Calculated properties

HSEsol gives GeLa₂Rh₃ (R3̄m) a unit cell volume (hexagonal axes) of 329.4 Å³ and a number of formula units Z of 3.

r2SCAN meta-GGA gives Ga₃ScZn₂ (P4mm) a unit cell volume (12 atoms) of 194.6 Å³.

r2SCAN meta-GGA predicts that F₅PtRh (C2/c) has a unit cell volume of 377.7 Å³ and a number of atoms in the cell of 28.

r2SCAN meta-GGA gives Zn2Hg4TeSe5 (Cm) a unit cell volume of 672.1 Å³, a number of atoms in the cell of 24 and a volume per atom of 28.01 Å³.